We ran DFT-r2SCAN on Au2SrS4 [I41/a, tetragonal] (at 600 kelvin) and found that its median MFP of heat-carrying phonons is 54 nm, its median group velocity of heat-carrying phonons is 2.0 km s⁻¹ and its median phonon scattering time for heat-carrying modes is 24 ps.
We ran DFT-r2SCAN on IrMg2BiO8 [Cmmm, orthorhombic] (at 300 kelvin) and found that its median MFP of heat-carrying phonons is 60 nm, its median group velocity of heat-carrying phonons is 3.0 km s⁻¹ and its median phonon scattering time for heat-carrying modes is 17 ps.
When SrGeO3 [C2/c] (at 600 K) is calculated with DFT-r2SCAN, the median MFP of heat-carrying phonons is 2.0 nm, the median group velocity of heat-carrying phonons is 2.4 km s⁻¹ and the median phonon scattering time for heat-carrying modes is 0.88 ps.
We ran DFT-r2SCAN on SnCrKS4 [Pm, monoclinic] (at 600 kelvin) and found that its median MFP of heat-carrying phonons is 13 nm, its median group velocity of heat-carrying phonons is 3.0 km s⁻¹ and its median phonon scattering time for heat-carrying modes is 4.3 ps.
When PtScTaO6 [P42nm] (at 600 K) is calculated with DFT-r2SCAN, the median MFP of heat-carrying phonons is 41 nm, the median group velocity of heat-carrying phonons is 3.1 km s⁻¹ and the median phonon scattering time for heat-carrying modes is 11 ps.
When MnH2P2O7 [C2/c] (at 600 K) is calculated with r²SCAN+U, the median MFP of heat-carrying phonons is 6.7 nm, the median group velocity of heat-carrying phonons is 2.8 km s⁻¹ and the median phonon scattering time for heat-carrying modes is 2.1 ps.
When BiCoO(AsO4) [P-1] (at 600 K) is calculated with r²SCAN+U, the median MFP of heat-carrying phonons is 17 nm, the median group velocity of heat-carrying phonons is 2.2 km s⁻¹ and the median phonon scattering time for heat-carrying modes is 6.5 ps.
When cubic perovskite RbMgF3 [Pm-3m] (at 300 K) is calculated with DFT-r2SCAN, the median MFP of heat-carrying phonons is 8.2 nm, the median group velocity of heat-carrying phonons is 2.8 km s⁻¹ and the median phonon scattering time for heat-carrying modes is 3.6 ps.
When CeBS3 [Pna21, orthorhombic] (at 300 kelvin) is calculated with DFT-r2SCAN, the median MFP of heat-carrying phonons is 27 nm, the median group velocity of heat-carrying phonons is 2.5 km s⁻¹ and the median phonon scattering time for heat-carrying modes is 9.4 ps.
We ran r²SCAN+rVV10 on monoclinic NbTe2 (at 600 kelvin) and found that its median MFP of heat-carrying phonons is 17 nm, its median group velocity of heat-carrying phonons is 1.8 km s⁻¹ and its median phonon scattering time for heat-carrying modes is 9.7 ps.
We ran DFT-r2SCAN on La2(CN2)NCl [Cmmm] (at 300 K) and found that its median MFP of heat-carrying phonons is 15 nm, its median group velocity of heat-carrying phonons is 2.4 km s⁻¹ and its median phonon scattering time for heat-carrying modes is 6.9 ps.
We ran r²SCAN+rVV10 on IrAlBr6 [C2, monoclinic] (at 600 kelvin) and found that its median MFP of heat-carrying phonons is 21 nm, its median group velocity of heat-carrying phonons is 1.8 km s⁻¹ and its median phonon scattering time for heat-carrying modes is 10 ps.
When MnCeAsO [P4/nmm, tetragonal] (at 600 kelvin) is calculated with DFT-r2SCAN, the median MFP of heat-carrying phonons is 15 nm, the median group velocity of heat-carrying phonons is 2.3 km s⁻¹ and the median phonon scattering time for heat-carrying modes is 6.8 ps.
When La2SiO4Te [Pbcm, orthorhombic] (at 300 kelvin) is calculated with DFT-r2SCAN, the median MFP of heat-carrying phonons is 14 nm, the median group velocity of heat-carrying phonons is 2.0 km s⁻¹ and the median phonon scattering time for heat-carrying modes is 7.4 ps.
When SiAsSe [Pnna] (at 300 K) is calculated with r²SCAN+rVV10, the median MFP of heat-carrying phonons is 68 nm, the median group velocity of heat-carrying phonons is 2.1 km s⁻¹ and the median phonon scattering time for heat-carrying modes is 29 ps.
We ran r²SCAN+U on CrTbTeO6 [P-31c, trigonal] (at 600 kelvin) and found that its median MFP of heat-carrying phonons is 20 nm, its median group velocity of heat-carrying phonons is 2.9 km s⁻¹ and its median phonon scattering time for heat-carrying modes is 6.9 ps.
When AcLaO2Te [I4mm, tetragonal] (at 600 kelvin) is calculated with DFT-r2SCAN, the median MFP of heat-carrying phonons is 12 nm, the median group velocity of heat-carrying phonons is 2.1 km s⁻¹ and the median phonon scattering time for heat-carrying modes is 6.2 ps.
When C-type Er2Si2O7 (at 300 kelvin) is calculated with DFT-r2SCAN, the median MFP of heat-carrying phonons is 62 nm, the median group velocity of heat-carrying phonons is 3.1 km s⁻¹ and the median phonon scattering time for heat-carrying modes is 16 ps.
We ran DFT-r2SCAN on ordered Ba0.5Sr0.5V2N4 [P-31m, trigonal] (at 300 kelvin) and found that its median MFP of heat-carrying phonons is 36 nm, its median group velocity of heat-carrying phonons is 2.9 km s⁻¹ and its median phonon scattering time for heat-carrying modes is 13 ps.
When IrSe2F [C2/m] (at 300 K) is calculated with DFT-r2SCAN, the median MFP of heat-carrying phonons is 78 nm, the median group velocity of heat-carrying phonons is 2.2 km s⁻¹ and the median phonon scattering time for heat-carrying modes is 32 ps.
When Mo2EuKO8 [P-1, triclinic] (at 300 kelvin) is calculated with DFT-r2SCAN, the median MFP of heat-carrying phonons is 9.4 nm, the median group velocity of heat-carrying phonons is 2.0 km s⁻¹ and the median phonon scattering time for heat-carrying modes is 4.2 ps.
When Sr2MnN3 [Cmce] (at 600 K) is calculated with DFT-r2SCAN, the median MFP of heat-carrying phonons is 12 nm, the median group velocity of heat-carrying phonons is 2.9 km s⁻¹ and the median phonon scattering time for heat-carrying modes is 3.7 ps.
When Sn2MnBa3O9 [P-3m1, trigonal] (at 300 kelvin) is calculated with r²SCAN+U, the median MFP of heat-carrying phonons is 49 nm, the median group velocity of heat-carrying phonons is 3.4 km s⁻¹ and the median phonon scattering time for heat-carrying modes is 13 ps.
We ran DFT-r2SCAN on Ca2Al2O5 [Ima2] (at 300 K) and found that its median MFP of heat-carrying phonons is 32 nm, its median group velocity of heat-carrying phonons is 4.6 km s⁻¹ and its median phonon scattering time for heat-carrying modes is 5.8 ps.
When VSnMg2O6 [P1, triclinic] (at 300 kelvin) is calculated with r²SCAN+U, the median MFP of heat-carrying phonons is 67 nm, the median group velocity of heat-carrying phonons is 4.2 km s⁻¹ and the median phonon scattering time for heat-carrying modes is 13 ps.
We ran r²SCAN+rVV10 on InZnGeAs3 [Cm, monoclinic] (at 300 kelvin) and found that its median MFP of heat-carrying phonons is 190 nm, its median group velocity of heat-carrying phonons is 2.4 km s⁻¹ and its median phonon scattering time for heat-carrying modes is 75 ps.
When Ba2ZnGe2OS6 [P-421m] (at 600 K) is calculated with DFT-r2SCAN, the median MFP of heat-carrying phonons is 30 nm, the median group velocity of heat-carrying phonons is 2.1 km s⁻¹ and the median phonon scattering time for heat-carrying modes is 13 ps.
When SnNb2O6 [C2/c] (at 300 K) is calculated with DFT-r2SCAN, the median MFP of heat-carrying phonons is 8.9 nm, the median group velocity of heat-carrying phonons is 2.7 km s⁻¹ and the median phonon scattering time for heat-carrying modes is 3.9 ps.
When ordered Mg0.5Hg0.5O [C2/c, monoclinic] (at 300 kelvin) is calculated with DFT-r2SCAN, the median MFP of heat-carrying phonons is 29 nm, the median group velocity of heat-carrying phonons is 2.6 km s⁻¹ and the median phonon scattering time for heat-carrying modes is 14 ps.
When α-InI3O9 (at 300 kelvin) is calculated with DFT-r2SCAN, the median MFP of heat-carrying phonons is 11 nm, the median group velocity of heat-carrying phonons is 1.5 km s⁻¹ and the median phonon scattering time for heat-carrying modes is 7.0 ps.
When MgP2O6 [C2/c, monoclinic] (at 600 kelvin) is calculated with DFT-r2SCAN, the median MFP of heat-carrying phonons is 2.9 nm, the median group velocity of heat-carrying phonons is 2.7 km s⁻¹ and the median phonon scattering time for heat-carrying modes is 1.2 ps.
We ran DFT-r2SCAN on Bi2NiFeHf2 [I-42d, tetragonal] (at 600 kelvin) and found that its median MFP of heat-carrying phonons is 22 nm, its median group velocity of heat-carrying phonons is 2.1 km s⁻¹ and its median phonon scattering time for heat-carrying modes is 9.0 ps.